P-3m1 La2O2S(0001) on P63/mmc MoS2(0001) / r2SCAN+rVV10 with HSE06 band edges / valence-band edge of the film above that of the substrate: -0.0792 eV / conduction-band edge of the film above that of the substrate: 2.56 eV
RuRhAl2 (Fm-3m, no. 225) / r2SCAN / dip position in the reflection spectrum: 670 nm / reflectance at the local minimum of the reflection spectrum: 34 %
CsKCaCl4 (I4mm, no. 107) / HSE06 / computed energy band gap: 6.30 eV
Fe2CoSi (Immm, no. 71) / r2SCAN / modulus of rigidity: 97.8 GPa / tensile modulus: 251 GPa / transverse contraction ratio: 0.28 / density ρ: 7.42 g/cm3 / bulk modulus of elasticity: 193 GPa / universal anisotropy index (5G_V/GR + KV/KR − 6): 1.4
Ca2LaAu6 (P6/mmm, no. 191) / r2SCAN / La quadrupolar coupling constant CQ (absolute value): 14.3 MHz / frequency of the uppermost La NQR line: 3.07 MHz
Mg2CdZnO4 (I-42m, no. 121), electron carriers / r2SCAN + spin-orbit coupling / Seebeck coefficient at 900 K and a carrier concentration of 1e+18 cm⁻³: -476 μV/K / Seebeck coefficient at 900 K and a carrier concentration of 1e+19 cm⁻³: -281 μV/K / Seebeck coefficient at 900 K and a carrier concentration of 1e+20 cm⁻³: -114 μV/K
ScPtCu (Cmcm, no. 63) / HSE06 (remark: doubtful: it includes the strain energy of another functional's geometry) / formation energy per atom: -0.92 eV per atom
2-MnP4 / r2SCAN / ratio of bulk to shear moduli (K/G): 1.16 / longitudinal wave speed cL: 8.72 km s⁻¹ / shear-wave speed cs: 5.52 km s⁻¹ / average sound velocity: 6.08 km s⁻¹ / Debye temp.: 742 K / amorphous limit of the lattice thermal conductivity: 1.8 W/m-K
CuZn(OH)3Cl (P2_1/m, no. 11) / r2SCAN+rVV10 and HSE06 / band center of the strongest IR absorption: 3659 cm^-1 / IR intensity of the most intense mode: 1094 km/mol / total infrared absorption intensity: 4224 km/mol / largest ωLO among the polar modes: 3695 cm^-1
Cd(BH4)2 (P4_2nm, no. 102) / r2SCAN / average volume of cadmium atoms by Bader partitioning: 18.6 Å³ / average volume of boron atoms by Bader partitioning: 3.9 Å³ / average volume of hydrogen atoms by Bader partitioning: 9.7 Å³
CoInZrS3 (Cmcm, no. 63) / r2SCAN / magnetic transition temperature (MFA): 140 K / Curie–Weiss temperature: -98 K / magnon bandwidth: 48 meV / max. magnon speed: 17 km s⁻¹
CaSc3In4 (R-3m, no. 166) / r2SCAN / unscreened Drude plasma frequency ħω_p: 3.39 eV / lowest plasmon frequency: 12.28 eV / percentage of solar radiation absorbed by an opaque slab: 43 % / visible transmittance T_vis at a film thickness of 10 nm: 21 % / hyperbolic spectral bandwidth Δ(ħω): 0.00 eV / interband ε2 averaged over 800–2500 nm: 30
KGaS2 (I4/mcm, no. 140) / r2SCAN / lattice parameter a: 7.722 Å / lattice parameter c: 6.234 Å / density ρ: 3.090 g/cm3 / avg. NN distance rNN: 2.510 Å / average nearest-neighbor distance around K (CN = 10): 3.269 Å
ScTiGe (I4/mmm) / r2SCAN / bulk resistivity times mean free path along the axis where the product is largest: 32.4 ×10⁻¹⁶ Ω m² / charge-current spin polarization Pj: 50 %
Ag6InGa2 (P-1) / r2SCAN / formation energy per atom: 0.01 eV per atom
Rb3Ac(BO3)2 (P-3m1, no. 164) / r2SCAN / electron eff. mass (ab plane): 0.58 m0 / effective electron mass in the c direction: 0.39 m0
CsV(SO4)2 (R-3) / r2SCAN+U / magnetic polarization J: 0.13 T
K2NaAgCl4 (Imma, no. 74) / r2SCAN+rVV10 shifted to the HSE06 gap / direct absorption edge (α = 1 μm⁻¹): 5.54 eV / computed absorption onset energy minus bandgap: 0.93 eV / direct absorption edge (α = 10 μm⁻¹): 6.63 eV / absorption coefficient at 589 nm from direct transitions: 0.00 per μm / ideal solar cell efficiency for a 0.5 μm thick absorber with direct absorption only: 0.0 %
LaSc2ZnN (P4/mmm) / PBEsol+U+D3(BJ) / average volume per atom: 18.8 Å^3/atom
V6Mo5Cr (Cmmm, no. 65) / r2SCAN / orbital-resolved DOS at EF for V 3d (eV⁻¹ per V atom): 0.55 / orbital-resolved DOS at EF for Mo 4d (eV⁻¹ per Mo atom): 0.40 / orbital-resolved DOS at EF for Cr 3d (eV⁻¹ per Cr atom): 0.59
LiSr3TaO6 (R-3c) / r2SCAN / modulus of rigidity: 53.1 GPa / tensile modulus: 136 GPa / transverse contraction ratio: 0.28 / density ρ: 5.85 g/cm3 / bulk modulus of elasticity: 102 GPa / universal anisotropy index (5G_V/GR + KV/KR − 6): 0.24
Ca2LuPt7P3 (I-4m2, no. 119) / SevenNet-l3i5 (machine-learned potential) (remark: without LO-TO splitting) / top zone-centre optical mode: 368 cm^-1
WRu5 (P-62m, no. 189), (10-13)-oriented surface / r2SCAN / electron work function: 4.39 eV
Ba3Lu4O9 (R3, no. 146), lutetium antisite on the barium site (Lu_Ba), 3a site (0, 0, 0.16), most favorable growth conditions for the defect / r2SCAN with HSE06 band edges (remark: further charges may be stable) / defect formation energy ΔHD,q (q = +1, EF = EV): -3.16 eV / defect formation energy ΔHD,q (q = -1, EF = EV): 6.64 eV
TaAu2 (P6/mmm, no. 191) / derived from VASP (r2SCAN) and from the RPA on formation and cohesion (on r2SCAN's orbitals) / absolute deviation of the functional's formation energy E_f from the RPA value: 0.006 eV per atom
Co6O5F7 (P1, no. 1) / r2SCAN+U / average net Bader charge per Co atom: 1.72 e / average net Bader charge per O atom: -1.02 e / average net Bader charge per F atom: -0.74 e
TlGd(CO3)2 (C2/c, no. 15) / r2SCAN / net magnetic moment μ: 0.00 μB per atom
CaMg2 (P63/mmc) / PET-MAD (a learned potential that was trained on r2SCAN), at its own relaxed structure and not DFT's / formation energy per atom: -0.14 eV per atom; vs observed: formation enthalpy -40.2 kJ/mol (Laves phase, 298 K, Sn solution calorimetry)
Hf2InAl (I-4m2, no. 119) / MACE-MPA-0 (machine-learned potential) / K0: 109 GPa
Sc5IrGa2 (I4/mcm) / r2SCAN / ε2^inter(0.5 eV): 73 / ε2^inter(0.75 eV): 62 / ε2^inter(1 eV): 41 / ε2^inter(1.25 eV): 33 / ε2^inter(1.5 eV): 22 / ε2^inter(2 eV): 14
Tl2PbNiF6 (Pmmn, no. 59) / r2SCAN+U / lead 6p occupation number per atom: 0.7 / lead 6p band centre (filled states only, valence band top at zero): -4.09 eV / nickel 3d occupation number per atom: 8.1 / nickel 3d band centre (filled states only, valence band top at zero): -1.96 eV / fluorine 2p occupation number per atom: 5.7 / fluorine 2p band centre (filled states only, valence band top at zero): -3.08 eV
Na4P2O7 (P2_12_12_1, no. 19) / r2SCAN shifted to the HSE06 gap / direct absorption edge (α = 1 μm⁻¹): 7.29 eV / computed absorption onset energy minus bandgap: 0.95 eV / direct absorption edge (α = 10 μm⁻¹): 8.14 eV / absorption coefficient at 589 nm from direct transitions: 0.00 per μm / ideal solar cell efficiency for a 0.5 μm thick absorber with direct absorption only: 0.0 %